DFT results

## hafnium platinum sulfide Hf3PtS8, sheet
hybrid DFT (HSE06) results
E_vac − E_CBM: 4.76 eV

## SrLaFeVO6 (#1)
r2SCAN+U results
maximum spin moment within an atomic sphere: 3.94 μ_B